Computed values

Ca3Os2MnO9 (Cmcm, no. 63) | PBE+U | unit cell volume: 757.2 Å³ | number of atoms in the cell: 60